{"formula": "Rb4Bi2Si2O13C2", "sg": "No. 5", "xc": "r2SCAN+rVV10", "cell volume [Å³]": 703.8, "number of atoms in the cell": 46, "volume per atom [Å³]": 15.30}